First-principles data

Task: estimate the r²SCAN result for IrPuSn (P-62m, No. 189).
Answer: states at the Fermi level 0.70 per eV per atom